First-principles data

PtY$_4$TeSe$_2$ [P2/m, No. 10] by r²SCAN+rVV10 → states at Fermi level with spin-orbit coupling 0.59 per eV per atom
V$_2$CrTe$_6$ [C2/m, No. 12] by r²SCAN+rVV10 → states at Fermi level with spin-orbit coupling 0.47 per eV per atom
Nb$_9$Ta$_7$ [Pm$\bar{3}$m, No. 221] by r²SCAN → states at Fermi level with spin-orbit coupling 1.34 per eV per atom, cohesive energy with spin-orbit coupling 6.86 eV/atom
Zr3TcHg2 [P4/mmm] by r²SCAN → states at Fermi level with spin-orbit coupling 0.70 per eV per atom
PtRh$_2$Ni [P4mm, No. 99] by r²SCAN → states at Fermi level with spin-orbit coupling 1.20 per eV per atom, cohesive energy with spin-orbit coupling 5.08 eV/atom
Ir$_2$NbTaLa [I$\bar{4}$m2, No. 119] by r²SCAN → states at Fermi level with spin-orbit coupling 0.63 per eV per atom, cohesive energy with spin-orbit coupling 6.76 eV/atom
YGa2Bi [P4/mmm] by r²SCAN → states at Fermi level with spin-orbit coupling 0.24 per eV per atom
Y2HfAs3 [I4/mmm] by r²SCAN → states at Fermi level with spin-orbit coupling 0.26 per eV per atom
W$_2$La$_2$C$_3$ [C2/m, No. 12] by r²SCAN → states at Fermi level with spin-orbit coupling 0.32 per eV per atom, cohesive energy with spin-orbit coupling 6.77 eV/atom
IrBaTl$_2$O$_6$ [Pmn2$_1$, No. 31] by r²SCAN → states at Fermi level with spin-orbit coupling 0.22 per eV per atom
Pt$_9$NiZr$_2$ [P4/mmm, No. 123] by r²SCAN → states at Fermi level with spin-orbit coupling 0.66 per eV per atom, cohesive energy with spin-orbit coupling 5.92 eV/atom
BiAuPd$_4$ [C2/m, No. 12] by r²SCAN → states at Fermi level with spin-orbit coupling 0.45 per eV per atom
AuTi$_4$C$_2$ [Cmcm, No. 63] by r²SCAN → states at Fermi level with spin-orbit coupling 0.50 per eV per atom
BiIn$_6$La [Cmmm, No. 65] by r²SCAN → states at Fermi level with spin-orbit coupling 0.50 per eV per atom
SnInPd$_4$Ca$_2$ [P$\bar{3}$m1, No. 164] by r²SCAN → states at Fermi level with spin-orbit coupling 0.45 per eV per atom
YPdPt [Cmcm] by r²SCAN → states at Fermi level with spin-orbit coupling 0.30 per eV per atom
orthorhombic perovskite OsSrO$_3$ by r²SCAN → states at Fermi level with spin-orbit coupling 0.30 per eV per atom
C1b RhMnSb by r²SCAN → states at Fermi level with spin-orbit coupling 0.58 per eV per atom
HgAgY$_2$ [Fm$\bar{3}$m, No. 225] by r²SCAN → states at Fermi level with spin-orbit coupling 0.79 per eV per atom
Ir$_2$GdLaP$_2$O$_2$ [P4mm, No. 99] by r²SCAN → states at Fermi level with spin-orbit coupling 0.28 per eV per atom
AuNi$_4$Y [F$\bar{4}$3m, No. 216] by r²SCAN → states at Fermi level with spin-orbit coupling 0.84 per eV per atom
Pt$_3$Sc$_4$ [R$\bar{3}$, No. 148] by r²SCAN → states at Fermi level with spin-orbit coupling 0.65 per eV per atom, cohesive energy with spin-orbit coupling 5.63 eV/atom
Pd$_6$WMg [P4/mmm, No. 123] by r²SCAN → states at Fermi level with spin-orbit coupling 0.22 per eV per atom
YAu2Al [P63/mmc] by r²SCAN → states at Fermi level with spin-orbit coupling 0.46 per eV per atom